Calculated properties

TiCu₄Zn (Pmmm) by r²SCAN -> ΔE_hull 59 meV atom⁻¹, energy of cohesion 3.69 eV atom⁻¹, electronic density of states at the Fermi level N(EF) 0.47 per eV per atom, bare linear specific-heat coefficient γb 6.60 mJ/(mol K²), density 8.07 g/cm³
La3CTe (P21/m) by r2SCAN+rVV10 -> ΔE_hull 51 meV atom⁻¹, energy of cohesion 5.40 eV atom⁻¹, electronic density of states at the Fermi level N(EF) 0.51 per eV per atom, bare linear specific-heat coefficient γb 6.05 mJ/(mol K²), density 6.18 g/cm³, SOC-corrected formation energy -0.823 eV atom⁻¹
EuHgSn (P63mc) by r²SCAN -> ΔE_hull 0.0 meV atom⁻¹, energy of cohesion 2.62 eV atom⁻¹, electronic density of states at the Fermi level N(EF) 0.14 per eV per atom, bare linear specific-heat coefficient γb 0.96 mJ/(mol K²), density 9.43 g/cm³, SOC-corrected formation energy -0.690 eV atom⁻¹
La₂CuN₂F₂ (I4/mmm) by r²SCAN -> lattice vibrational entropy at 50 K 14.0 J/(mol K), lattice vibrational entropy at 100 K 51.8 J/(mol K), lattice vibrational entropy at 200 K 128.1 J/(mol K), lattice vibrational entropy at 298 K 186.2 J/(mol K), lattice vibrational entropy at 600 K 299.6 J/(mol K), lattice vibrational entropy at 1000 K 387.1 J/(mol K)